According to AM05, ordered Cs0.5Rb0.5YO2 in P-6m2 has a volume of the conventional unit cell (8 atoms) of 140.0 Å³ and a volume per atom of 17.50 Å³. At the DFT (r2SCAN) level, the Sc-Pd-Cu-Al compound Sc3Pd2CuAl3 in P-62m shows a volume of the unit cell of 153.8 Å³, a number of atoms in the cell of 9 and a volume per atom of 17.09 Å³. According to DFT-PBEsol, Cl2Cu3O4Sr2 in I4/mmm has a unit-cell volume of 372.3 Å³ and a number of formula units Z of 2. According to DFT (r2SCAN), PaO2H in Fm-3m has a unit cell volume of 157.9 Å³ and a number of atoms in the cell of 16. According to DFT (r2SCAN), the Y-Mg-Cu compound YMgCu10 in Pmmm has a unit-cell volume (Z = 1) of 168.6 Å³. According to BEEF-vdW, Ba3As2Bi in P-62m has a unit-cell volume of 488.5 Å³ and a number of atoms in the cell of 12. At the DFT (r2SCAN) level, CaCuP2 (calcium copper phosphide) in Cmcm shows a cell volume V (16 atoms) of 277.5 Å³ and a volume per atom of 17.34 Å³. At the hybrid DFT (HSE06) level, KNa2YCl6 (potassium sodium yttrium chloride) in R3 shows a unit cell volume (hexagonal axes, Z = 3) of 864.7 Å³ and a volume per atom of 28.82 Å³. According to PET-MAD-S 1.6 (machine-learned potential), Zn6Ag2B (zinc silver boride) in Fm-3m has a volume of the unit cell of 520.8 Å³ and a number of formula units Z of 4. According to DFT (r2SCAN), MnZnAs in P21/m has a conventional cell volume (Z = 2) of 97.62 Å³. According to r2SCAN+rVV10, BeInF3 (beryllium indium fluoride) in Pnma has a volume of the unit cell (20 atoms) of 290.4 Å³. At the PET-MAD-S 1.6 (machine-learned potential) level, LiAlSe2 (lithium aluminum selenide) in P-4m2 shows a unit cell volume of 91.73 Å³, a number of atoms in the cell of 4 and a volume per atom of 22.93 Å³. At the hybrid DFT (HSE06) level, CdGeO5Si in P21 shows a unit-cell volume (16 atoms) of 243.7 Å³. According to DFT (r2SCAN), the La-Pd-Zn compound La6PdZn in I4/mmm has a conventional cell volume of 509.6 Å³, a number of atoms in the cell of 16 and a volume per atom of 31.85 Å³. According to r2SCAN+rVV10, ZrSi2S6 in P-3m1 has a volume of the unit cell (Z = 1) of 188.4 Å³ and a volume per atom of 20.93 Å³. According to r2SCAN+U, CsCrF5 in Immm has a unit cell volume (14 atoms) of 232.4 Å³.